Simulation summary

Crystal & Method & Remark & Thermal conductivity at 300 K [W m-1 K-1] & κ$_{e}$ at 300 K [W m-1 K-1] & Phonon contribution to the thermal conductivity at 300 K [W m-1 K-1] \\
\hline
amorphous Zr71Ta19Cu10 & r²SCAN & a learned potential made the glass; some cells are partly ordered; this method failed its lab check & 5.56 & 5.02 & 0.54 \\
melt-quenched amorphous Zr-W-Al (28 at.% W and 18 at.% Al, balance Zr) & r²SCAN & a learned potential made the glass; this method failed its lab check & 5.02 & 4.56 & 0.46 \\
amorphous Mg70Cu30 & r²SCAN & a learned potential made the glass; this method failed its lab check & 11.4 & 10.8 & 0.60 \\
melt-quenched amorphous Ni-Ta-Si-Al (20 at.% Ta, 15 at.% Si and 10 at.% Al, balance Ni) & r²SCAN & a learned potential made the glass; this method failed its lab check & 4.37 & 3.80 & 0.57 \\